Calculated properties

When Ti2Ir2Co2CdGa (P-4m2) is calculated with r2SCAN+rVV10 (remark: doubtful: the run may have ended in a false, metastable or unconverged electronic or spin state), the unit cell volume is 110.4 Å³, the number of formula units Z is 1 and the volume per atom is 13.80 Å³.
We ran PET-OMat-S (machine-learned potential) on Au₂CaSiSTe₃ (Cm) and found that its unit cell volume (Z = 2) is 468.7 Å³ and its volume per atom is 29.29 Å³.
We ran SevenNet-0 (machine-learned potential) on SrBa₅S₅O (Cm) and found that its unit cell volume (24 atoms) is 744.6 Å³.
We ran r²SCAN on ZnLiNaGeSe₄ (Pc) and found that its unit cell volume (Z = 2) is 409.0 Å³.
We ran vdW-DF-cx on PbHgS2 (Amm2) and found that its unit cell volume is 192.1 Å³ and its number of formula units Z is 2.
We ran r²SCAN on trisodium hexachlororhodate (P3̄1c) and found that its unit cell volume is 480.2 Å³, its number of formula units Z is 2 and its volume per atom is 24.01 Å³.
We ran SevenNet-0 (machine-learned potential) on KAlO3 (P4mm) and found that its unit cell volume is 73.34 Å³ and its number of atoms in the cell is 5.
When AgAuCa₄N₂ (Amm2) is calculated with SevenNet-l3i5+D3(BJ) (machine-learned potential), the unit cell volume (Z = 2) is 310.4 Å³.